trigonal Au3 Cu3 In5 Pd1 [P3m1, trigonal] by PBEsol → formation energy per atom -0.07 eV atom⁻¹